Ge3C2 (Imm2) by GGA-PBEsol => conventional cell volume (Z = 4) 271.0 Å³
phosphorus (P) (P42/mnm) by r2SCAN+D3(BJ) (remark: doubtful) => cell volume V 73.20 Å³, number of atoms in the cell 4
NiTaHf2 (P4/mmm) by GGA-PBEsol => unit cell volume 69.95 Å³, number of formula units Z 1
Pb5S2Se2Te (R3m) by AM05 => cell volume V (hexagonal axes) 850.7 Å³, number of formula units Z 3